Computed values

When Ti3Cu4Ga2 [C2/m] is calculated with r2SCAN, the ħω_p is 3.91 eV, the RMS Fermi velocity is 4.12 ×10⁵ m/s, the ρλ is 13.9 ×10⁻¹⁶ Ω m², the minimum plasma frequency is 2.49 eV, the maximum plasma energy ħω_p is 5.78 eV and the ρ_0λ along the best axis is 6.87 ×10⁻¹⁶ Ω m².
When orthorhombic Th₃WN₆ [No. 36] is calculated with r2SCAN, the clamped-ion permittivity ε_∞ computed with the r2SCAN functional is 7.01.
When K2TlInCl4 [P2/m] is calculated with r2SCAN+rVV10 shifted to the HSE06 gap, the n(0) is 1.84, the optical dielectric constant is 3.39, the refractive index n (λ = 589 nm) is 1.90, the birefringence Δn at long wavelengths is 0.009, the optical anisotropy Δn (589 nm) is 0.008 and the ν_d is 20.
We ran r2SCAN+rVV10 on a (2 1 1) slab of orthorhombic germanium difluoride (GeF₂) [No. 62] (outermost layer a half layer of F, subsurface F) and found that its occupied surface-state energy referenced to the valence band top is 0.10 eV and its scalar surface stress ½ Tr f (positive if tensile) is 0.1 N/m.
When rhombohedral CaSnTe₂ [No. 166] is calculated with G₀W₀@HSE06 with spin-orbit coupling, the signed inversion gap at the G0W0 level (negative when bands are inverted) is 1.58 eV and the class margin from G₀W₀ quasiparticle energies is 1.58 eV.
When tetragonal Al₄C₂SeS [No. 82] is calculated with r2SCAN, the theoretical bandgap is 1.87 eV.
When tetragonal V₄Co₅As₅ [No. 82] is calculated with HSE06, the theoretical direct gap E_g^dir is 1.86 eV and the theoretical band-gap energy (incl. SOC) is 1.65 eV.
When OII-hafnia is calculated with r2SCAN+rVV10, the ρ is 11.87 g/cc and the cohesive energy is 7.90 eV atom⁻¹. When HfO2 (monoclinic, P21/c) is measured, the cohesive energy is 7.6959 eV per atom (0 K). When HfO2 (phase not stated) is measured, the density is 10.2 g/cm³.
When monoclinic Ba₅SeS₃Te [No. 8] is calculated with LMBJ (remark: doubtful), the hole conductivity effective mass (directional harmonic mean) is 0.749 mₑ.
We ran r2SCAN+rVV10 with HSE06 band edges on InGaN₂(010) [wurtzite (10-10)] on a thulium oxysulfide (0001) substrate (remark: 4f levels left out) and found that its VBO (InGaN₂ − Tm₂O₂S) is 0.35 eV and its CBO (InGaN₂ − Tm₂O₂S) is -2.19 eV.
When rhombohedral La₂N [No. 166] is calculated with r2SCAN+rVV10, the E_exfol is 86.6 meV Å⁻², the energy cost per atom of exfoliating a layer is 346 meV atom⁻¹, the monolayer density of states at the Fermi level is 0.51 per eV per atom, the single-layer work function Φ is 3.38 eV and the monolayer thickness excluding van der Waals radii is 2.81 angstrom.
We ran HSE06 on rock-salt cadmium sulphide and found that its theoretical direct gap E_g^dir is 2.88 eV. In experiments on CdS (P63mc), the band gap is 2.4 eV (bulk).
When interstitial S in Ga2SiS [I-42d] is calculated with r2SCAN with HSE06 band edges (remark: further charges may be stable), the zero-phonon line energy E_ZPL for capture of a hole by the defect with charge -2 is 1.76 eV, the Franck-Condon shift d_FC for capture of a hole by a center of charge -2 is 0.86 eV, the PL band maximum ħω_max for radiative capture of a VBM hole in charge state -2 is 0.90 eV and the emission FWHM at 300 K for hole capture in charge state -2 is 0.51 eV.
When LiO [C2/m] is calculated with r2SCAN, the a is 5.629 angstrom, the lattice parameter b is 3.475 angstrom, the c-axis lattice parameter is 3.885 angstrom, the ρ is 2.170 g/cc, the mean nearest-neighbour (NN) spacing is 1.730 angstrom and the interaxial angle β in the conventional cell is 112.5 °. In experiments on LiO (P63/mmc), the density is 2.26 g/cm³.
When Ti6Nb2VZn3 [Cmmm] (-2.4% biaxial strain in the (001) plane) is calculated with r2SCAN, the softest optical mode frequency at q = 0 (negative if unstable) is 18.23 cm-1.
We ran r2SCAN+rVV10 on monoclinic Ba₂GaAsN [No. 11] and found that its Ba 5d contribution to N(E_F) in states per eV per Ba atom is 0.48, its Ga 4s contribution to N(E_F) in states per eV per Ga atom is 0.071, its Ga 4p contribution to N(E_F) in states per eV per Ga atom is 0.32, its As 4s contribution to N(E_F) in states per eV per As atom is 0.044, its As 4p contribution to N(E_F) in states per eV per As atom is 0.22 and its N 2p contribution to N(E_F) in states per eV per N atom is 0.13.
We ran r2SCAN shifted to the HSE06 gap on CaBiO3 [C2/m] and found that its theoretical absorption threshold measured from the band-gap energy is 0.70 eV, its lowest photon energy with direct absorption coefficient α_dir ≥ 10 μm⁻¹ is 2.18 eV and its ideal solar cell efficiency for a 0.5 μm thick absorber with direct absorption only is 12.9 %.
When orthorhombic TiV₄Al [No. 65] is calculated with r2SCAN, the single-crystal elastic constant C44 is 85.8 GPa, the single-crystal elastic constant C55 is 56.4 GPa and the single-crystal elastic constant C66 is 94.1 GPa.
We ran PBEsol on tetragonal Ta₂AgCu [No. 99] and found that its bulk resistivity × MFP, basal plane is 6.978 10⁻¹⁶ Ω m² and its ρλ figure of merit for c-axis transport is 15.84 10⁻¹⁶ Ω m².
We ran HSE06 on CsNaGa2H8 [R-3] and found that its theoretical direct gap E_g^dir is 6.44 eV and its theoretical band-gap energy (incl. SOC) is 6.23 eV.
We ran r2SCAN+rVV10 shifted to the HSE06 gap on Rb2Ag2ZrSe2S2 [C2] and found that its refractive index at 589 nm for light polarized along b is 2.36, its real part of the refractive index for E ∥ c at 589 nm is 2.40 and its refractive index along the a axis at 589 nm is 2.41.
We ran HSE06+SOC on electrons in rhombohedral Ag₄Bi₃InS₈ [No. 166] and found that its maximum power factor divided by relaxation time at 600 K with a Seebeck coefficient magnitude of at least 100 μV/K is 3.9 ×10¹⁰ W/(m K² s).
We ran PBEsol on Nd2Co2Al [Immm] (at 5 GPa) and found that its electronic density of states near the Fermi level (within about 0.2 eV) is 2.830 states/eV per atom, its spin polarisation in the vicinity of the Fermi level is 75.89 % and its highest spin magnetic moment among all atomic sites is 2.984 Bohr magnetons.
We ran r2SCAN on monoclinic Ag₂P₂O₇ [No. 12] (shear strain of +1.12% between the [001] and [010] directions) and found that its strain energy E_s is 0.212 meV atom⁻¹ and its tangential stress is 0.471 GPa.